DFT results

[r2SCAN+D4] In2Si2O7 (C2/m): volume of the unit cell = 263.0 Å³, number of formula units Z = 2
[DFT (r2SCAN)] SrCaHf2O6 (#123): volume of the unit cell = 137.8 Å³, number of formula units Z = 1, volume per atom = 13.78 Å³